Q: What does r2SCAN give for teepleite (Na₂[B(OH)₄]Cl)?
A: The F_vib(50 K) is 157 meV atom⁻¹, the F_vib(100 K) is 155 meV atom⁻¹, the F_vib(200 K) is 148 meV atom⁻¹, the F_vib(298 K) is 134 meV atom⁻¹, the F_vib(600 K) is 64 meV atom⁻¹ and the F_vib(1000 K) is -73 meV atom⁻¹.

Q: What does r2SCAN give for CaIr₂Ge₂ (I4/mmm)?
A: The F_vib(50 K) is 31 meV atom⁻¹, the F_vib(100 K) is 27 meV atom⁻¹, the F_vib(200 K) is 9 meV atom⁻¹, the F_vib(298 K) is -21 meV atom⁻¹, the F_vib(600 K) is -154 meV atom⁻¹ and the F_vib(1000 K) is -390 meV atom⁻¹.

Q: What does r2SCAN give for paracelsian (BaAl₂Si₂O₈)?
A: The F_vib(50 K) is 91 meV atom⁻¹, the F_vib(100 K) is 89 meV atom⁻¹, the F_vib(200 K) is 81 meV atom⁻¹, the F_vib(298 K) is 67 meV atom⁻¹, the F_vib(600 K) is -6 meV atom⁻¹ and the F_vib(1000 K) is -156 meV atom⁻¹.

Q: What does r2SCAN give for AgSiP (R3m)?
A: The F_vib(50 K) is 45 meV atom⁻¹, the F_vib(100 K) is 40 meV atom⁻¹, the F_vib(200 K) is 21 meV atom⁻¹, the F_vib(298 K) is -8 meV atom⁻¹, the F_vib(600 K) is -133 meV atom⁻¹ and the F_vib(1000 K) is -358 meV atom⁻¹.

Q: What does r2SCAN give for Li₂MgSi (P4̄3m)?
A: The F_vib(50 K) is 48 meV atom⁻¹, the F_vib(100 K) is 47 meV atom⁻¹, the F_vib(200 K) is 36 meV atom⁻¹, the F_vib(298 K) is 17 meV atom⁻¹, the F_vib(600 K) is -83 meV atom⁻¹ and the F_vib(1000 K) is -274 meV atom⁻¹.

Q: What does r2SCAN give for KSi (I41/acd)?
A: The F_vib(50 K) is 30 meV atom⁻¹, the F_vib(100 K) is 25 meV atom⁻¹, the F_vib(200 K) is 3 meV atom⁻¹, the F_vib(298 K) is -30 meV atom⁻¹, the F_vib(600 K) is -174 meV atom⁻¹ and the F_vib(1000 K) is -423 meV atom⁻¹.

Task: estimate the r2SCAN+rVV10 result for CdS (P63mc).
Answer: F_vib(50 K) 31 meV atom⁻¹, F_vib(100 K) 25 meV atom⁻¹, F_vib(200 K) 3 meV atom⁻¹, F_vib(298 K) -30 meV atom⁻¹, F_vib(600 K) -174 meV atom⁻¹ and F_vib(1000 K) -424 meV atom⁻¹

Q: What does r2SCAN give for BaSrGe (Pnma)?
A: The F_vib(50 K) is 15 meV atom⁻¹, the F_vib(100 K) is 7 meV atom⁻¹, the F_vib(200 K) is -26 meV atom⁻¹, the F_vib(298 K) is -70 meV atom⁻¹, the F_vib(600 K) is -251 meV atom⁻¹ and the F_vib(1000 K) is -550 meV atom⁻¹.

Q: What does r2SCAN+rVV10 give for Rb₆AlSb₃ (P2₁/m)?
A: The F_vib(50 K) is 14 meV atom⁻¹, the F_vib(100 K) is 4 meV atom⁻¹, the F_vib(200 K) is -33 meV atom⁻¹, the F_vib(298 K) is -80 meV atom⁻¹, the F_vib(600 K) is -271 meV atom⁻¹ and the F_vib(1000 K) is -585 meV atom⁻¹.

Task: estimate the r2SCAN+rVV10 result for BaAg2SiSe2S2 (C2).
Answer: F_vib(50 K) 30 meV atom⁻¹, F_vib(100 K) 24 meV atom⁻¹, F_vib(200 K) -1 meV atom⁻¹, F_vib(298 K) -37 meV atom⁻¹, F_vib(600 K) -187 meV atom⁻¹ and F_vib(1000 K) -446 meV atom⁻¹

Task: estimate the r2SCAN result for Cu₂In₂TeS₃ (C2).
Answer: F_vib(50 K) 30 meV atom⁻¹, F_vib(100 K) 25 meV atom⁻¹, F_vib(200 K) 4 meV atom⁻¹, F_vib(298 K) -29 meV atom⁻¹, F_vib(600 K) -170 meV atom⁻¹ and F_vib(1000 K) -417 meV atom⁻¹

Task: estimate the r2SCAN+rVV10 result for rock-salt ScSb (Fm-3m).
Answer: F_vib(50 K) 28 meV atom⁻¹, F_vib(100 K) 24 meV atom⁻¹, F_vib(200 K) 4 meV atom⁻¹, F_vib(298 K) -27 meV atom⁻¹, F_vib(600 K) -167 meV atom⁻¹ and F_vib(1000 K) -411 meV atom⁻¹